DFT results

At the r²SCAN level, rhombohedral Sc₄Zn₃Sn [#166] shows a 450 nm reflectance of 46 %, a 550 nm reflectance of 50 %, a 633 nm reflectance of 53 % and a 650 nm reflectance of 55 %.
According to r²SCAN, cubic Yb₃InC [#221] has a 450 nm reflectance of 35 %, a 550 nm reflectance of 36 %, a 633 nm reflectance of 39 % and a 650 nm reflectance of 38 %.
According to r²SCAN, monoclinic Zn₅Ga₇ [#12] has a 450 nm reflectance of 91 %, a 550 nm reflectance of 90 %, a 633 nm reflectance of 90 % and a 650 nm reflectance of 90 %.
At the r²SCAN level, tetragonal Ir₃AuZn₄ [#139] shows a 450 nm reflectance of 54 %, a 550 nm reflectance of 55 %, a 633 nm reflectance of 57 % and a 650 nm reflectance of 58 %.
According to r²SCAN, Sr5In4Al [P4/mmm] has a 450 nm reflectance of 64 %, a 550 nm reflectance of 55 %, a 633 nm reflectance of 63 % and a 650 nm reflectance of 64 %.
At the r²SCAN level, hexagonal AgAu₆Zn₂ [#189] shows a 450 nm reflectance of 57 %, a 550 nm reflectance of 71 %, a 633 nm reflectance of 75 % and a 650 nm reflectance of 77 %.
According to r²SCAN, rhombohedral Hf₈C₅ [#166] has a 450 nm reflectance of 37 %, a 550 nm reflectance of 44 %, a 633 nm reflectance of 42 % and a 650 nm reflectance of 42 %.
At the r²SCAN level, tetragonal Ru₅InSi₄ [#123] shows a 450 nm reflectance of 42 %, a 550 nm reflectance of 45 %, a 633 nm reflectance of 43 % and a 650 nm reflectance of 42 %.
At the r²SCAN level, hexagonal LaAuSi [#194] shows a 450 nm reflectance of 38 %, a 550 nm reflectance of 37 %, a 633 nm reflectance of 40 % and a 650 nm reflectance of 40 %.
At the r²SCAN level, monoclinic LaMg₃Pt [#11] shows a 450 nm reflectance of 60 %, a 550 nm reflectance of 63 %, a 633 nm reflectance of 66 % and a 650 nm reflectance of 67 %.
According to r²SCAN, orthorhombic AgScSbS₄ [#74] has a 450 nm reflectance of 27 %, a 550 nm reflectance of 30 %, a 633 nm reflectance of 25 % and a 650 nm reflectance of 24 %.
At the r²SCAN level, Pd2SbTe3 [P-3m1] shows a 450 nm reflectance of 71 %, a 550 nm reflectance of 70 %, a 633 nm reflectance of 71 % and a 650 nm reflectance of 71 %.
According to r2SCAN+rVV10, LaTh4Se5 [C2/m] has a 450 nm reflectance of 21 %, a 550 nm reflectance of 58 %, a 633 nm reflectance of 73 % and a 650 nm reflectance of 75 %.
At the r²SCAN level, tetragonal Mo₄Rh₅Zn [#123] shows a 450 nm reflectance of 65 %, a 550 nm reflectance of 67 %, a 633 nm reflectance of 66 % and a 650 nm reflectance of 66 %.
At the r²SCAN level, orthorhombic YAg [#62] shows a 450 nm reflectance of 46 %, a 550 nm reflectance of 50 %, a 633 nm reflectance of 56 % and a 650 nm reflectance of 57 %.
According to r²SCAN, monoclinic La₈Ga₂Si [#12] has a 450 nm reflectance of 62 %, a 550 nm reflectance of 63 %, a 633 nm reflectance of 63 % and a 650 nm reflectance of 63 %.